Calculated properties

1. InO glass (atomic ratio In:O = 40:60), substitutional F on the O site, mean across sites, Fermi energy at the valence band edge, with molecular F2 and molecular O2 as reference states: DFT-r2SCAN (remark: the same calculation in HSE06 failed its lab check; a learned potential made the glass) E_f (q = +1) -2.65 eV